Calculated properties

Calculations on Sr2MnAs2 [Ibam] with r2SCAN+rVV10 yield a density of 4.69 g cm⁻³, an energy relative to competing phases of -42 meV/atom and a cohesive energy of the solid of 3.88 eV per atom. With r2SCAN+rVV10, we obtain for amorphous 88.9ZnO-11.1In2O3 (mol%) (remark: a learned potential made the glass) a density of 5.92 g cm⁻³.